DFT results

Formula  Space group  Functional  Result
silver gold aluminum selenide AgAuAl2Se4  I-4, no. 82  DFT (PBEsol)  cell volume (16 atoms) 382.8 Å³; volume per atom 23.92 Å³
CdTaN2  I41/amd  hybrid DFT (HSE06)  unit cell volume 187.8 Å³; number of atoms in the cell 16; volume per atom 11.74 Å³
Y3InSb4O16  P2, no. 3  DFT (r2SCAN)  unit cell volume 301.9 Å³; number of atoms in the cell 24
PdCrO2  C2/m  DFT (r2SCAN)  cell volume 89.76 Å³; number of formula units Z 2
SrInRhO4  P63mc  DFT (r2SCAN)  unit cell volume (14 atoms) 188.2 Å³
GdRh2  Fd-3m  vdW-DF3-opt2  unit cell volume (Z = 8) 423.6 Å³; volume per atom 17.65 Å³
yttrium copper boride YCu3B2  P6/mmm, no. 191  vdW-DF2  conventional cell volume 78.19 Å³; number of formula units Z 1
chromium uranium oxide CrUO6  P42/m, no. 84  r2SCAN+U  unit cell volume 275.5 Å³; number of atoms in the cell 16
intermetallic LiAu5  P6/mmm, no. 191  DFT (r2SCAN)  conventional cell volume (6 atoms) 120.7 Å³
zinc iron nitride ZnFe3N4  P-43m, no. 215  DFT (r2SCAN)  conventional cell volume (8 atoms) 87.52 Å³; volume per atom 10.94 Å³
barium indium aluminum telluride BaInAlTe4  P4/nbm, no. 125  r2SCAN+rVV10  unit cell volume (14 atoms) 519.1 Å³
lithium titanium sulfide Li4TiS4  I-42m, no. 121  r2SCAN+rVV10  cell volume (Z = 2) 362.2 Å³; volume per atom 20.12 Å³